Simulation summary

According to r2SCAN+rVV10 with HSE06 band edges, Cmcm YGe3(010) on P63mc InN(10-10) (remark: this method failed a lab check: a barrier's change between two metals on one substrate) has an electron barrier height of -0.68 eV and a hole barrier height of 1.37 eV.